Crystal, Space group, Functional, Unit cell volume (Z = 1) [Å³], Volume per atom [Å³]
AgPtPd, P3m1, r2SCAN meta-GGA, 46.98, 15.66